DFT results

| compound | symmetry | system | functional | remark | result |
|---|---|---|---|---|---|
| HP2-SiS<sub>2</sub> | - | p-type carriers | r2SCAN+SOC | - | (S²σ/τ)_max at T = 600 K 9.1 ×10¹⁰ W/(m K² s); (S²σ/τ)_max at T = 900 K 11 ×10¹⁰ W/(m K² s) |
| orthorhombic SrIn<sub>2</sub>Se<sub>2</sub>S<sub>2</sub> | No. 66 | p-type carriers | HSE06+SOC | - | (S²σ/τ)_max at T = 300 K 10 ×10¹⁰ W/(m K² s); (S²σ/τ)_max at T = 600 K 24 ×10¹⁰ W/(m K² s); (S²σ/τ)_max at T = 900 K 34 ×10¹⁰ W/(m K² s) |
| monoclinic K<sub>2</sub>LiVO<sub>4</sub> (potassium lithium vanadium oxide) | No. 12 | p-type carriers | HSE06+SOC | The holes are so heavy that they may hop rather than move in bands, which the calculation assumes | (S²σ/τ)_max at T = 300 K 5.8 ×10¹⁰ W/(m K² s); (S²σ/τ)_max at T = 600 K 9.9 ×10¹⁰ W/(m K² s); (S²σ/τ)_max at T = 900 K 11 ×10¹⁰ W/(m K² s) |
| monoclinic Pb<sub>2</sub>Ti<sub>3</sub>O<sub>8</sub> (lead titanium oxide) | No. 12 | electrons in the conduction band | HSE06+SOC | - | maximum S²σ/τ at 300 K for abs(S) ≥ 100 μV/K 5.1 ×10¹⁰ W/(m K² s) |
| monoclinic Cu<sub>2</sub>ZnSiTeSe<sub>3</sub> | No. 8 | electrons in the conduction band | HSE06+SOC | - | maximum S²σ/τ at 300 K for abs(S) ≥ 100 μV/K 3.1 ×10¹⁰ W/(m K² s); maximum S²σ/τ at 600 K for abs(S) ≥ 100 μV/K 11 ×10¹⁰ W/(m K² s); maximum S²σ/τ at 900 K for abs(S) ≥ 100 μV/K 25 ×10¹⁰ W/(m K² s) |
| orthorhombic SrB<sub>2</sub>O<sub>4</sub> | No. 60 | electrons in the conduction band | r2SCAN+SOC | - | (S²σ/τ)_max at T = 300 K 3.1 ×10¹⁰ W/(m K² s); (S²σ/τ)_max at T = 600 K 9.0 ×10¹⁰ W/(m K² s); (S²σ/τ)_max at T = 900 K 15 ×10¹⁰ W/(m K² s) |
| tetragonal ZrGeO<sub>4</sub> | No. 141 | electrons in the conduction band | HSE06+SOC | - | maximum S²σ/τ at 300 K for abs(S) ≥ 100 μV/K 3.4 ×10¹⁰ W/(m K² s) |
| LiH4IO6·H2O | P-1 | holes | HSE06+SOC | - | (S²σ/τ)_max at T = 300 K 8.4 ×10¹⁰ W/(m K² s); (S²σ/τ)_max at T = 600 K 12 ×10¹⁰ W/(m K² s); (S²σ/τ)_max at T = 900 K 13 ×10¹⁰ W/(m K² s) |
| langasite-type La<sub>3</sub>Ga<sub>5</sub>ZrO<sub>14</sub> | - | p-type carriers | r2SCAN+SOC | - | (S²σ/τ)_max at T = 300 K 14 ×10¹⁰ W/(m K² s); (S²σ/τ)_max at T = 600 K 15 ×10¹⁰ W/(m K² s); (S²σ/τ)_max at T = 900 K 14 ×10¹⁰ W/(m K² s) |
| VSbO2F6 | P-1 | electrons | r2SCAN+SOC | The electrons are so heavy that they may hop rather than move in bands, which the calculation assumes | (S²σ/τ)_max at T = 300 K 4.1 ×10¹⁰ W/(m K² s); (S²σ/τ)_max at T = 600 K 2.9 ×10¹⁰ W/(m K² s); (S²σ/τ)_max at T = 900 K 2.7 ×10¹⁰ W/(m K² s) |
| cubic Zn<sub>4</sub>OS<sub>3</sub> | No. 215 | electrons in the conduction band | r2SCAN+SOC | - | (S²σ/τ)_max at T = 300 K 1.8 ×10¹⁰ W/(m K² s); (S²σ/τ)_max at T = 600 K 5.3 ×10¹⁰ W/(m K² s); (S²σ/τ)_max at T = 900 K 12 ×10¹⁰ W/(m K² s) |
| MgTi2O5 | Cmc21 | holes | r2SCAN+SOC | - | (S²σ/τ)_max at T = 300 K 16 ×10¹⁰ W/(m K² s); (S²σ/τ)_max at T = 600 K 32 ×10¹⁰ W/(m K² s); (S²σ/τ)_max at T = 900 K 38 ×10¹⁰ W/(m K² s) |
| AgIn3Se5 | P1 | holes | HSE06+SOC | - | (S²σ/τ)_max at T = 300 K 7.7 ×10¹⁰ W/(m K² s); (S²σ/τ)_max at T = 600 K 22 ×10¹⁰ W/(m K² s); (S²σ/τ)_max at T = 900 K 35 ×10¹⁰ W/(m K² s) |
| low-cristobalite GaPO<sub>4</sub> | - | p-type carriers | HSE06+SOC | The holes are so heavy that they may hop rather than move in bands, which the calculation assumes | (S²σ/τ)_max at T = 300 K 17 ×10¹⁰ W/(m K² s); (S²σ/τ)_max at T = 600 K 18 ×10¹⁰ W/(m K² s); (S²σ/τ)_max at T = 900 K 16 ×10¹⁰ W/(m K² s) |
| trigonal BaCaAl<sub>4</sub>O<sub>8</sub> (barium calcium aluminum oxide) | No. 162 | p-type carriers | r2SCAN+SOC | - | (S²σ/τ)_max at T = 300 K 13 ×10¹⁰ W/(m K² s); (S²σ/τ)_max at T = 600 K 20 ×10¹⁰ W/(m K² s); (S²σ/τ)_max at T = 900 K 22 ×10¹⁰ W/(m K² s) |
| Zn3(AsO4)2 | P21/c | electrons | r2SCAN+SOC | - | (S²σ/τ)_max at T = 300 K 2.5 ×10¹⁰ W/(m K² s); (S²σ/τ)_max at T = 600 K 6.9 ×10¹⁰ W/(m K² s); (S²σ/τ)_max at T = 900 K 12 ×10¹⁰ W/(m K² s) |
| LuCuO2 | R-3m | electrons | HSE06+SOC | - | (S²σ/τ)_max at T = 300 K 14 ×10¹⁰ W/(m K² s); (S²σ/τ)_max at T = 600 K 41 ×10¹⁰ W/(m K² s); (S²σ/τ)_max at T = 900 K 71 ×10¹⁰ W/(m K² s) |
| RbCaAs | P4/nmm | electrons | HSE06+SOC | - | maximum S²σ/τ at 900 K for abs(S) ≥ 100 μV/K 10 ×10¹⁰ W/(m K² s) |
| La3AgO6 | P2/m | holes | r2SCAN+SOC | The undoped crystal's own electrons and holes change the coefficient by 10 μV/K or more up to 10¹⁸ per cm³ at 900 K, and the second set's often at heavier doping and lower temperature too. Those values hang on the gap, and on giving electrons and holes the same relaxation time. r2SCAN usually makes a gap too narrow. HSE06 gives these bands a gap of 2.47 eV | (S²σ/τ)_max at T = 300 K 11 ×10¹⁰ W/(m K² s); (S²σ/τ)_max at T = 600 K 20 ×10¹⁰ W/(m K² s); (S²σ/τ)_max at T = 900 K 23 ×10¹⁰ W/(m K² s) |
| monoclinic La<sub>2</sub>Ti<sub>2</sub>O<sub>7</sub> (lanthanum titanium oxide) | No. 12 | electrons in the conduction band | r2SCAN+SOC | - | (S²σ/τ)_max at T = 300 K 15 ×10¹⁰ W/(m K² s); (S²σ/τ)_max at T = 600 K 17 ×10¹⁰ W/(m K² s); (S²σ/τ)_max at T = 900 K 15 ×10¹⁰ W/(m K² s) |
| orthorhombic ordered GeSe<sub>0.5</sub>S<sub>0.5</sub> | No. 26 | electrons in the conduction band | r2SCAN+SOC | - | (S²σ/τ)_max at T = 300 K 25 ×10¹⁰ W/(m K² s); (S²σ/τ)_max at T = 600 K 60 ×10¹⁰ W/(m K² s); (S²σ/τ)_max at T = 900 K 95 ×10¹⁰ W/(m K² s) |
| monoclinic BiTeSe | No. 12 | p-type carriers | r2SCAN+SOC | The undoped crystal's own electrons and holes change the coefficient by 10 μV/K or more up to 10¹⁹ per cm³ at 600 K and up to 10²⁰ at 900 K, and the second set's often at heavier doping and lower temperature too. Those values hang on the gap, and on giving electrons and holes the same relaxation time. r2SCAN usually makes a gap too narrow. HSE06 gives these bands a gap of 0.33 eV | (S²σ/τ)_max at T = 300 K 16 ×10¹⁰ W/(m K² s); (S²σ/τ)_max at T = 600 K 43 ×10¹⁰ W/(m K² s); (S²σ/τ)_max at T = 900 K 63 ×10¹⁰ W/(m K² s) |
| CaSc2Se4 | P2/m | electrons | r2SCAN+SOC | The undoped crystal's own electrons and holes change the coefficient by 10 μV/K or more up to 10¹⁸ per cm³ at 900 K, and the second set's often at heavier doping and lower temperature too. Those values hang on the gap, and on giving electrons and holes the same relaxation time. r2SCAN usually makes a gap too narrow. HSE06 gives these bands a gap of 1.42 eV | (S²σ/τ)_max at T = 300 K 7.7 ×10¹⁰ W/(m K² s); (S²σ/τ)_max at T = 600 K 24 ×10¹⁰ W/(m K² s); (S²σ/τ)_max at T = 900 K 45 ×10¹⁰ W/(m K² s) |
| cubic Bi<sub>2</sub>Sn<sub>2</sub>O<sub>7</sub> | - | p-type carriers | HSE06+SOC | - | (S²σ/τ)_max at T = 300 K 24 ×10¹⁰ W/(m K² s); (S²σ/τ)_max at T = 600 K 25 ×10¹⁰ W/(m K² s); (S²σ/τ)_max at T = 900 K 22 ×10¹⁰ W/(m K² s) |
| tetragonal BeGeN<sub>2</sub> | No. 122 | electrons in the conduction band | HSE06+SOC | - | (S²σ/τ)_max at T = 300 K 7.6 ×10¹⁰ W/(m K² s); (S²σ/τ)_max at T = 600 K 22 ×10¹⁰ W/(m K² s); (S²σ/τ)_max at T = 900 K 42 ×10¹⁰ W/(m K² s) |
| rhombohedral Ga<sub>7</sub>Se<sub>10</sub> (gallium selenide) | No. 155 | electrons in the conduction band | r2SCAN+SOC | - | (S²σ/τ)_max at T = 300 K 13 ×10¹⁰ W/(m K² s); (S²σ/τ)_max at T = 600 K 18 ×10¹⁰ W/(m K² s); (S²σ/τ)_max at T = 900 K 20 ×10¹⁰ W/(m K² s) |
| rhombohedral Ba<sub>3</sub>V<sub>2</sub>Se<sub>8</sub> (barium vanadium selenide) | No. 166 | electrons in the conduction band | HSE06+SOC | - | (S²σ/τ)_max at T = 300 K 13 ×10¹⁰ W/(m K² s); (S²σ/τ)_max at T = 600 K 15 ×10¹⁰ W/(m K² s); (S²σ/τ)_max at T = 900 K 15 ×10¹⁰ W/(m K² s) |
| rhombohedral Bi<sub>3</sub>ScS<sub>6</sub> (bismuth scandium sulfide) | No. 148 | electrons in the conduction band | HSE06+SOC | - | (S²σ/τ)_max at T = 300 K 7.3 ×10¹⁰ W/(m K² s); (S²σ/τ)_max at T = 600 K 11 ×10¹⁰ W/(m K² s); (S²σ/τ)_max at T = 900 K 11 ×10¹⁰ W/(m K² s) |
| CsBePO4 | Pnma | holes | r2SCAN+SOC | - | (S²σ/τ)_max at T = 300 K 13 ×10¹⁰ W/(m K² s); (S²σ/τ)_max at T = 600 K 21 ×10¹⁰ W/(m K² s); (S²σ/τ)_max at T = 900 K 26 ×10¹⁰ W/(m K² s) |
| orthorhombic BaTa<sub>6</sub>O<sub>16</sub> (barium tantalum oxide) | No. 38 | electrons in the conduction band | r2SCAN+SOC | - | (S²σ/τ)_max at T = 300 K 11 ×10¹⁰ W/(m K² s); (S²σ/τ)_max at T = 600 K 25 ×10¹⁰ W/(m K² s); (S²σ/τ)_max at T = 900 K 39 ×10¹⁰ W/(m K² s) |
| La4Zr3O12 | P-1 | electrons | HSE06+SOC | - | (S²σ/τ)_max at T = 300 K 8.7 ×10¹⁰ W/(m K² s); (S²σ/τ)_max at T = 600 K 16 ×10¹⁰ W/(m K² s); (S²σ/τ)_max at T = 900 K 19 ×10¹⁰ W/(m K² s) |
| orthorhombic LaCuMg<sub>2</sub>S<sub>4</sub> (lanthanum copper magnesium sulfide) | No. 63 | electrons in the conduction band | HSE06+SOC | - | (S²σ/τ)_max at T = 300 K 2.6 ×10¹⁰ W/(m K² s); (S²σ/τ)_max at T = 600 K 7.5 ×10¹⁰ W/(m K² s); (S²σ/τ)_max at T = 900 K 14 ×10¹⁰ W/(m K² s) |